Calculated properties

| Compound | Space group | System | Functional | Result |
|---|---|---|---|---|
| In<sub>3</sub>NiCa | Pnma, no. 62 | - | r2SCAN | r2SCAN electron-phonon resistivity at 300 K in the lowest-resistivity direction, including any SOC correction 13.84 μΩ cm |
| Al<sub>2</sub>V<sub>2</sub>C | R-3m, no. 166 | spin-orbit: if heavy | r2SCAN | r2SCAN electron-phonon resistivity at 300 K in the lowest-resistivity direction, including any SOC correction 19.63 μΩ cm; r2SCAN electrical resistivity anisotropy ratio (max/min, including any SOC correction) 2.13; phonon contribution to the electrical resistivity at 77 K (Ziman formula) 1.41 μΩ cm; (1/ρ)(dρ/dT) of the phonon-limited resistivity at 300 K in r2SCAN with any SOC correction 0.444 % per K; electron Drude lifetime τ<sub>D</sub> at T = 300 K from r2SCAN, with spin–orbit correction if any 18.4 fs; r2SCAN plasma energy including any spin-orbit correction 3.34 eV |